Computed values

MACE-MPA-0 (machine-learned potential) gives Rh3Pt6Zn2Cd (C2/m) a shear modulus (Hill average) of 78.51 GPa, a Young's modulus (Hill average) of 210.0 GPa, a highest zone-centre vibration of the computed cell of 204.3 cm⁻¹, an energy of mixing from RhPt2Zn and RhPt2Cd in the Cmmm structure of 3.392 meV/atom, a Poisson's ratio (Hill average) of 0.338 and a longitudinal speed of sound in a polycrystal of 4.506 km/s.
r²SCAN gives AlRu2Sc (Imm2) a field gradient Vzz (Sc) of -2.89 ×10²¹ V/m², a field gradient's asymmetry (Sc) of 0.92, a quadrupole coupling size (Sc) of 15.4 MHz, a highest NQR line (Sc) of 2.99 MHz, a field gradient Vzz (Al) of -1.29 ×10²¹ V/m² and a field gradient's asymmetry (Al) of 0.20.
PET-OMat-S (machine-learned potential) predicts that Co2Sn3Zr3 (P-62m) has a bulk modulus of 109 GPa.
r2SCAN+rVV10 predicts that C2H18N8O8P2 (P-1) has an electrons per atom (filled shells, C 2p) of 1.8, a band centre from the valence band top (filled shells, C 2p) of -6.16 eV, an electrons per atom (filled shells, H 1s) of 0.5, a band centre from the valence band top (filled shells, H 1s) of -7.47 eV, an electrons per atom (filled shells, P 3p) of 1.1 and a band centre from the valence band top (filled shells, P 3p) of -5.64 eV.
HSE06 predicts that Br8Ga2KTl (R-3) has a calculated least direct gap of 4.91 eV, a calculated band gap with spin-orbit coupling of 4.74 eV and a calculated least direct gap with spin-orbit coupling of 4.76 eV.
r²SCAN gives Ca4Ti3O10 (I4/mmm) (remark: has imaginary modes; without LO-TO splitting) a highest zone-center phonon frequency of 798 cm-1.
r²SCAN gives CuNbPt6 (P4/mmm) a reflectance (450 nm) of 67 %, a reflectance (550 nm) of 70 %, a reflectance (633 nm) of 65 % and a reflectance (650 nm) of 64 %.
HSE06+BSE predicts that RbS2Sc (P63/mmc) has a binding energy of the lowest direct exciton of 0.595 eV, an energy of the lowest bright exciton of 3.068 eV and a refractive index at 589 nm with excitons of 2.605.